Simulation summary

AlCo3Fe2 (P-3m1), transition: Curie by r2SCAN linear response → mean-field Curie temperature by linear response 2539 K, Curie-Weiss temperature by linear response 2174 K, magnon bandwidth by linear response 1324 meV, spin-wave stiffness by linear response 718 meV Å²